compound & space group & functional & remark & result \\
\hline
monoclinic BaAg$_{2}$SiS$_{2}$Te$_{2}$ & C2, No. 5 & SevenNet-l3i5 (machine-learned potential) & - & cell volume (Z = 2) 451.4 Å³; volume per atom 28.21 Å³ \\
cubic LuNi$_{4}$Cd & F$\bar{4}$3m, No. 216 & r2SCAN+rVV10 & - & unit-cell volume 324.5 Å³; number of atoms in the cell 24; volume per atom 13.52 Å³ \\
monoclinic RbPb$_{2}$NpBr$_{8}$ & P2/m, No. 10 & r2SCAN+U & - & volume of the conventional unit cell 468.4 Å³; number of atoms in the cell 12 \\
InBi & P-6m2 & HSE & doubtful: it relaxed to a cell whose proportions differ from the given one's by over 8% & unit-cell volume (2 atoms) 58.47 Å³ \\
orthorhombic SrPd$_{5}$Ga$_{2}$ & Immm, No. 71 & r²SCAN & - & unit cell volume 285.9 Å³; number of atoms in the cell 16 \\
cubic TiMoZn$_{4}$ & F$\bar{4}$3m, No. 216 & GGA-PBEsol & - & cell volume V 331.4 Å³; number of formula units Z 4 \\
trigonal RbAlSbH & P3m1, No. 156 & r²SCAN & - & unit cell volume (4 atoms) 107.4 Å³ \\
cubic RbAgSiTe$_{3}$ & P2$_{1}$3, No. 198 & r2SCAN+rVV10 & - & unit cell volume 2619 Å³; number of atoms in the cell 72 \\
HfGeO4 & Cmmm & SevenNet-0 (machine-learned potential) & - & conventional cell volume (12 atoms) 134.4 Å³; volume per atom 11.20 Å³ \\
trigonal CsScCdCl$_{6}$ & P312, No. 149 & GGA-PBEsol & - & unit cell volume (9 atoms) 293.2 Å³ \\
tetragonal GaInY$_{2}$As$_{4}$ & P4/mmm, No. 123 & GGA-PBEsol & - & conventional cell volume 183.8 Å³; number of formula units Z 1 \\
monoclinic CoSCl & C2/m, No. 12 & rVV10 & - & conventional cell volume (12 atoms) 214.4 Å³; volume per atom 17.86 Å³ \\